Simulation summary

Calculations on Mg2ScNbN4 (P2/m, no. 10) with r²SCAN with spin–orbit coupling (remark: The undoped crystal's own electrons and holes change the coefficient by 10 μV/K or more up to 10¹⁸ per cm³ at 600 K and up to 10¹⁹ at 900 K, and the second set's often at heavier doping and lower temperature too. Those values, of which some even have their sign reversed, hang on the gap, and on giving electrons and holes the same relaxation time. r2SCAN usually makes a gap too narrow. HSE06 gives these bands a gap of 1.08 eV) yield an undoped electrical conductivity over relaxation time at 300 K of 4.9e-05 ×10¹⁸ per Ω m s, an undoped electrical conductivity over relaxation time at 600 K of 0.029 ×10¹⁸ per Ω m s and an undoped electrical conductivity over relaxation time at 900 K of 0.33 ×10¹⁸ per Ω m s.
Calculations on La4NiSe3 (P2/c, no. 13) with r²SCAN+rVV10 yield an average La Bader charge of 1.49 e, an average Ni Bader charge of -1.70 e and an average Se Bader charge of -1.42 e.
With r²SCAN shifted to the HSE06 gap, we obtain for Ca2ZrS4 (Pbam, no. 55) a n_a(589 nm) of 2.61, a refractive index n_b at 589 nm of 2.61 and a refractive index for 589 nm light polarised parallel to the c-axis of 2.78.
With r²SCAN+rVV10, we obtain for Ba8Pt3As (R-3m, no. 166) an EFG tensor eigenvalue V_zz for As of 3.57 ×10²¹ V/m², a η_Q(As) of 0.00, an As quadrupolar coupling constant C_Q (absolute value) of 26.8 MHz and a highest zero-field quadrupole resonance frequency of the As nuclei of 13.4 MHz.
Calculations on Ti3GaC2 MAX phase with r2SCAN meta-GGA yield a shear modulus μ of 137 GPa and a tensile modulus of 325 GPa.
Calculations on cesium hexafluorosilicate (Fm-3m, no. 225) with diffusion Monte Carlo on cohesion (with LDA's fixed nodes, against r²SCAN) yield a ΔE_coh (DMC − DFT) of 0.02 eV atom⁻¹.
Calculations on Sc2MgInC (P4/mmm) with r2SCAN meta-GGA yield a 3d-projected electron count per Sc site in the occupied bands of 1.8, a DOS-weighted average of E − E_F over occupied Sc 3d states of -1.88 eV, a 5s-projected electron count per In site in the occupied bands of 1.4, a DOS-weighted average of E − E_F over occupied In 5s states of -5.67 eV, a 5p-projected electron count per In site in the occupied bands of 2.9 and a DOS-weighted average of E − E_F over occupied In 5p states of -1.62 eV.
Calculations on Fe2B (I4/mcm) (at 4.5 GPa) with PBEsol+DMFT yield a largest long-lived d-shell local moment in the paramagnetic state of 0.807 Bohr magnetons, a maximum equal-time d-shell moment of 1.905 Bohr magnetons and an effective mass enhancement of 2.023.
Calculations on Ni3CuZn2 (P4/mmm, no. 123) with r2SCAN meta-GGA yield a bare plasma frequency ω_pl of 4.93 eV, a Fermi velocity v_F (rms) of 5.15 ×10⁵ m/s, a product of resistivity and mean free path of 11.9 ×10⁻¹⁶ Ω m², a smallest intraband plasma frequency of 4.65 eV, an ω_p,max of 5.06 eV and a resistivity scaling figure of merit ρλ for the best axis of 10.5 ×10⁻¹⁶ Ω m².
Calculations on LaAlSn (P3m1, no. 156) with r2SCAN meta-GGA (remark: metallic, and in good metals electrons carry most of the heat) yield a Pugh ratio (K/G) of 1.47, a speed of sound (longitudinal) of 4.42 km/s, a S-wave velocity V_S of 2.64 km/s, a mean acoustic wave velocity of 2.92 km/s, a Debye temperature of 289 K and a theoretical minimum κ_L of 0.60 W/m·K.
Calculations on mobile holes (h⁺) in SnGeS3 (P2_1/c, no. 14) with r²SCAN with spin–orbit coupling yield a thermoelectric power (TEP) at 900 K with doping of 1e+18 per cubic centimetre of 631 μV/K, a thermoelectric power (TEP) at 900 K with doping of 1e+19 per cubic centimetre of 433 μV/K, a thermoelectric power (TEP) at 900 K with doping of 1e+20 per cubic centimetre of 244 μV/K and a thermoelectric power (TEP) at 900 K with doping of 1e+21 per cubic centimetre of 98 μV/K.
Calculations on KSrIrO3 (C2/m, no. 12) with r2SCAN meta-GGA yield a net magnetization of 0.00 μB/atom.
With r2SCAN meta-GGA, we obtain for HfTi5 (Immm, no. 71) a Fermi-level density of states of 0.64 per eV per atom.
With r²SCAN+rVV10, we obtain for Pm-3m Ba3SnO(100) on Pnma Ca2GeO4(010) (remark: this method failed a lab check: work of separation) an interface separation energy of 1.17 J/m².
Calculations on a neutral S-on-Bi antisite (3-fold site) in a sheet of Bi2Sb2S3Se3 (30-atom cell) with HISS yield a calculated largest gap near E_F of 1.509 eV, a calculated energy gap between occupied and unoccupied states of 1.509 eV, a cell spin magnetic moment of 1 Bohr magnetons and a highest spin magnetic moment among all atomic sites of 0.284 Bohr magnetons.
Calculations on AlTi3S6 (P-1, no. 2) with HSE06 hybrid DFT yield a maximum absolute local magnetic moment on Ti (atomic-sphere integration) of 0.75 Bohr magnetons.